[r²SCAN+rVV10] rubidium pentasulfide (P2_12_12_1): electron DOS effective mass = 2.7 m_e, effective density of states at the conduction band edge at room temperature = 1.1e+20 per cm³, spacing of the two lowest CBs = 0.00 eV, effective hole mass = 6.2 m_e, hole DOS mass mdh = 7.1 m_e, Nv at room temperature = 4.7e+20 per cm³
[r2SCAN meta-GGA] LiBH2 (Cm): electron DOS effective mass = 0.62 m_e, effective density of states at the conduction band edge at room temperature = 1.2e+19 per cm³, spacing of the two lowest CBs = 2.84 eV, effective hole mass = 0.61 m_e, hole DOS mass mdh = 2.2 m_e, Nv at room temperature = 8e+19 per cm³